With r2SCAN, we obtain for Mg₂AuAl(101̄0) (space group #194) (terminated by 2 Al, with Mg₂Au beneath) a vacuum work function of 4.16 eV. With r2SCAN, we obtain for Nb₆Sn₅(0 0 1) (space group #71) (terminated by 2 Sn, with 2 Nb beneath) a vacuum work function of 4.37 eV. With r2SCAN, we obtain for V₄MoFe(1 1 0) (space group #123) (V₄MoFe-terminated, with V₄MoFe beneath) a vacuum work function of 4.61 eV. Calculations on Au substituting for Pt (Au_Pt) in a sheet of PtPdTe₃S (sublattice concentration 1/4) with r2SCAN+rVV10 (remark: doubtful) yield a vacuum work function of 4.49 eV. Calculations on gamma-TiCu(1 0 1) (Ti-terminated, with Ti beneath) with r2SCAN yield a vacuum work function of 3.68 eV. With r2SCAN, we obtain for ErNi₄Au(1 1 0) (space group #216) (terminated by 2 Ni, with ErNi₂Au beneath) a vacuum work function of 4.12 eV. Calculations on BaPd₂P₄(1 1 0) (space group #139) (Ba-terminated, with 2 P beneath) with r2SCAN yield a vacuum work function of 1.81 eV. Calculations on the (20-25) surface of Ti2NbMo2 (space group R-3m) with r2SCAN yield a vacuum work function of 3.57 eV. Calculations on MoCr₂Mn₂(1 0 5) (space group #139) with r2SCAN+rVV10 yield a vacuum work function of 4.70 eV. Calculations on the (10-10) surface of Rh2Ga2Ge (space group P-3m1) (7.2 Å film) with HSE06 yield a vacuum work function of 4.59 eV. With r2SCAN, we obtain for Ni₉Ge(1 2 1) (space group #83) a vacuum work function of 4.89 eV. Calculations on Ba₃Rh₂RuO₉(0001) (space group #160) (terminated by a half-occupied layer of O, with Ba beneath) with r2SCAN yield a vacuum work function of 4.06 eV.